{"compound": "Fe4GeP3", "space_group": "Pm", "method": "r2SCAN meta-GGA", "largest local moment [μ_B]": 1.46, "volume magnetization μ0M [T]": 0.00, "absolute DOS spin polarization at EF [%]": 0.00, "energy by which FM order is favored over the best competing order [meV per magnetic atom]": -67}
{"compound": "Ba3Mn2Cu4As2Te4", "space_group": "I4/mmm", "method": "r²SCAN+rVV10", "largest local moment [μ_B]": 3.96, "volume magnetization μ0M [T]": 0.00, "energy by which FM order is favored over the best competing order [meV per magnetic atom]": -427.8}
{"compound": "Cs8RbAuO", "space_group": "Cmcm", "method": "r2SCAN meta-GGA", "remark": "the magnetic order is undecided", "largest local moment [μ_B]": 0.04, "volume magnetization μ0M [T]": 0.01, "absolute DOS spin polarization at EF [%]": 6}
{"compound": "LaMn2AuTe2O12", "space_group": "P-1", "method": "r²SCAN+U", "largest local moment [μ_B]": 3.25, "volume magnetization μ0M [T]": 0.00, "energy by which FM order is favored over the best competing order [meV per magnetic atom]": -8}
{"compound": "Ba2MgGe2", "space_group": "P4/mbm", "method": "r²SCANh", "remark": "the magnetic order is undecided", "largest local moment [μ_B]": 0.06, "volume magnetization μ0M [T]": 0.03}
{"compound": "K3Mg2Mn4Zn6P9", "space_group": "Cm", "method": "r2SCAN meta-GGA", "largest local moment [μ_B]": 3.96, "volume magnetization μ0M [T]": 0.00, "energy by which FM order is favored over the best competing order [meV per magnetic atom]": -174.1}
{"compound": "Mn3Pd5CuPb", "space_group": "Pmm2", "method": "r2SCAN meta-GGA", "largest local moment [μ_B]": 4.15, "volume magnetization μ0M [T]": 0.00, "absolute DOS spin polarization at EF [%]": 0.00, "energy by which FM order is favored over the best competing order [meV per magnetic atom]": -91}
{"compound": "KAg23Ni7InF48", "space_group": "P-1", "method": "r²SCAN+U", "remark": "the magnetic order is undecided", "largest local moment [μ_B]": 1.69, "energy by which FM order is favored over the best competing order [meV per magnetic atom]": -45}